scandium manganese germanide (Sc<sub>2</sub>MnGe<sub>2</sub>) (P4/mbm) was studied in r2SCAN, where its cell volume equals 181.6 Å³, its number of atoms in the cell equals 10 and its volume per atom equals 18.16 Å³.